Simulation summary

V4Cr2Ga in R-3m was studied in r2SCAN meta-GGA, where its energy above hull equals 127 meV/atom, its cohesive energy equals 4.11 eV/atom, its states at Fermi level equals 1.20 per eV per atom, its unenhanced Sommerfeld coefficient equals 19.88 mJ/(mol K²) and its density equals 6.62 g/cm³.
AuCuTi₄N₂ in P-6m2 was studied in r2SCAN meta-GGA, where its energy above hull equals 103 meV/atom, its cohesive energy equals 5.56 eV/atom, its states at Fermi level equals 0.35 per eV per atom, its unenhanced Sommerfeld coefficient equals 6.72 mJ/(mol K²), its density equals 7.75 g/cm³ and its formation energy with spin-orbit coupling equals -1.110 eV/atom.